Calculated properties

Formula  Symmetry  System  Method  Result
Ca2SbI  I41/amd  -  DFT-HSE06  calculated energy gap 1.8 eV
CuCo(CO3)2  P21/c  -  DFT-r2SCAN  largest atomic magnetic moment 2.57 μ_B; magnetization 0.00 T; ferromagnetic stabilization energy relative to the lowest competing magnetic order -4 meV per magnetic atom
ScMnCo  Imma  -  DFT-r2SCAN  density ρ 5.85 g cm⁻³; energy relative to competing phases -1 meV/atom; crystal binding energy relative to isolated atoms 4.23 eV/atom; DOS at EF 0.56 per eV per atom
Li2ScBi  Fm-3m  wavelength: 300, thickness: 10  DFT-PBEsol  b* 10; chroma 25; flat-surface absorptance averaged over the solar spectrum 40 %; luminous transmittance in daylight (10 nm film) 54 %; width of the hyperbolic energy window 0.00 eV; ΔR between polarizations at 300 nm 0 points